compound  symmetry  theory  remark  energy released in the reaction with solid sulfur [eV per S atom]
Co3FeGe  Cmcm  r2SCAN meta-GGA  the crystal is unstable  1.21
HfFe2Pt5  I4/mmm  r2SCAN meta-GGA  the crystal is unstable  0.89